DFT results

1. LaNiIrO6 [P312], XPS La 3d5/2 signal: r2SCAN+U binding energy relative to the valence band maximum 829.45 eV